First-principles data

At the r2SCAN+U level, CsMnGa2(PO4)3·2H2O (C2/c) shows a high-frequency edge of the phonon DOS of 3585 cm-1, a maximum longitudinal phonon frequency at the Gamma point of 3585 cm-1, a mean phonon frequency of 656 cm-1, a Debye temp. (from avg. phonon frequency) of 1259 K, a maximum phonon gap of 1843 cm-1 and a zero-point energy (ZPE) of 122.1 meV atom⁻¹.
According to r2SCAN+rVV10, SrCaMgAsP (Cmc21) has a Sr a-axis RMS displacement at 298 K of 0.095 Å, a Sr rms displacement from equilibrium along b, ⟨u_b²⟩^(1/2), at 298 K of 0.096 Å, a r.m.s. amplitude of thermal vibration of Sr along the c-axis at T = 298 K of 0.131 Å, a Ca a-axis RMS displacement at 298 K of 0.094 Å, a Ca rms displacement from equilibrium along b, ⟨u_b²⟩^(1/2), at 298 K of 0.112 Å and a r.m.s. amplitude of thermal vibration of Ca along the c-axis at T = 298 K of 0.090 Å.